Calculated properties

We ran r2SCAN on NbIrSi (Pnma) and found that its mean on site force constant (Nb) is 198 N/m, its mean on site force constant (Ir) is 270 N/m and its mean on site force constant (Si) is 243 N/m.
When Hf2ZrS3Se3 (P3m1) (at 2 GPa) is calculated with MACE-MPA-0+D3(BJ) (machine-learned potential), the volume is 21.9 Å³/atom.
We ran LDA on Al2MgSe4 (I-42m) (+3% equibiaxial strain in (001)) and found that its lowest optical phonon at the zone centre (negative if imaginary) is 89.81 cm⁻¹, its mean electronic relative permittivity is 5.926, its long-wavelength refractive index (mean over directions) is 2.434 and its birefringence (extraordinary less ordinary index) is -0.081.
When a (100)-oriented surface of Rb5H3Cl2 (C2/m) (6.2 Å slab) is calculated with HSE06, the computed band gap is 2.97 eV.
We ran r2SCAN on V6MgO15 (Cm) and found that its formation energy is -2.56 eV/atom.
We ran r2SCAN on a (0001)-oriented surface of RhMgTeO6 (P-31c) (outermost layer half a layer of Mg, subsurface 3 O) and found that its moment within spheres of topmost atoms (Rh) is 0.47 μB.
When a F vacancy in Mg2CaSrF8 (I-4) (Wyckoff position 8g (0.18, 0.75, 0.83), chemical potential limit giving the lowest defect formation energy) is calculated with r²SCAN with HSE06 band edges (remark: From another starting structure this defect rearranged the whole cell, so a lower form exists, its energies are upper limits, and its levels may be wrong), the formation energy with Fermi level in mid gap is -1.86 eV.
We ran r2SCAN on the CdSe(000-1)/Cd interface and found that its interface energy is 0.30 J/m².
We ran HSE06 on weberite-type GaCoAg2F7 and found that its electronic permittivity is 2.46, its refractive index is 1.57, its birefringence is 0.010, its reflectance below the gap is 0.049 and its electronic polarisability is 11.4 Å³ per formula unit.
When Sn3Rh6SrAs (P-6m2) is calculated with optB86b-vdW, the density of states within about 0.4 eV of the Fermi level is 0.455 states/eV per atom.
We ran r2SCAN on rhabdophane-type LaPO4 and found that its strongest Raman line is 978 cm-1, its strongest Raman line percent of area is 23, its strongest Raman line efficiency is 41 ×10⁻⁹ per cm per sr, its total Raman efficiency is 180 ×10⁻⁹ per cm per sr and its mean electronic permittivity is 2.79.
We ran optB88-vdW on ErPdSb (F-43m) and found that its bulk modulus is 94 GPa.
When SnGeS2 (P21/m) is calculated with r²SCAN+rVV10, the computed least direct gap is 1.23 eV and the computed band gap with spin-orbit coupling is 0.93 eV.
When C6H18Cr2N12 (R-3) (uniaxially strained by +1.6% along [1-100]) is calculated with rVV10, the volume is 10.2 Å³/atom.
When electrons in CuGa2AsTe2 (I-4m2) is calculated with HSE06 with spin–orbit coupling, the Seebeck coefficient at 900 K (doping 1e+18 per cm³) is -525 μV/K, the Seebeck coefficient at 900 K (doping 1e+19 per cm³) is -358 μV/K and the Seebeck coefficient at 900 K (doping 1e+20 per cm³) is -199 μV/K.
When ScPt2Si3 (C2/m) is calculated with r2SCAN, the states at Fermi level with spin-orbit coupling is 0.38 per eV per atom and the cohesive energy with spin-orbit coupling is 5.54 eV/atom.
When C10H12CdN2O8S2 (P21/c) is calculated with r²SCAN+rVV10, the field gradient Vzz (S) is 0.83 ×10²¹ V/m², the field gradient's asymmetry (S) is 0.50, the quadrupole coupling size (S) is 1.40 MHz and the highest NQR line (S) is 0.727 MHz.
We ran r2SCAN on CuBaF5 (C2/m) and found that its elastic constant (C46) is -7.9 GPa.
We ran PET-OMat-S+D3(BJ) (machine-learned potential) on CoHgC4N4Se4 (I-4) (-0.8% equibiaxial strain in (001)) (remark: doubtful: it relaxed to a cell whose proportions differ from the given one's by over 8%) and found that its energy relative to the unstrained cell is 0.142 meV/atom and its mean in-plane stress, positive in tension is -0.142 GPa.
When ZnMgSiO4 (Cm) is calculated with PBEsol, the formation energy is -2.24 eV/atom.
We ran HSE06 on the complex formed by a Sr-on-Hf substitution and an Al-on-Hf substitution in monoclinic HfO2 (P21/c) and found that its metastable transition level above valence band (-2/-3) is 1.97 eV and its metastable transition level below conduction band (-2/-3) is 3.72 eV.
We ran HSE06 on NbCs3H8 (Cm) and found that its computed least direct gap is 3.64 eV and its computed band gap with spin-orbit coupling is 3.63 eV.
We ran HSE06 on the complex formed by a Be interstitial and an As-on-N substitution in wurtzite GaN (P63mc) (remark: the host may rearrange around As_N–Be_i(0)) and found that its binding energy (positive if they attract) (As_N(0) + Be_i(+2) + 2 e⁻ → As_N–Be_i(0)) is 0.43 eV.
When CaF2(111) on a Rb2PtCl6(111) substrate is calculated with r²SCAN+rVV10 with HSE06 band edges, the valence offset (film less substrate) is -1.59 eV and the conduction offset (film less substrate) is 4.89 eV.